DFT results

HSE06 predicts that zinc silicate in I-42m, no. 121 has a theoretical least direct gap of 5.18 eV and a theoretical band gap with spin-orbit coupling of 4.62 eV. Measurements on Zn2SiO4 (willemite, R-3) find a band gap of 5.4 eV.